Calculated properties

Ca₃O(OH)₄ (space group R3̄m, No. 166)
functional: vdW-DF-cx
magnetic moment: 0.00 Bohr magnetons per atom

Y₆TeO₁₂ (space group R3̄, No. 148)
functional: r²SCAN
magnetic moment: 0.00 Bohr magnetons per atom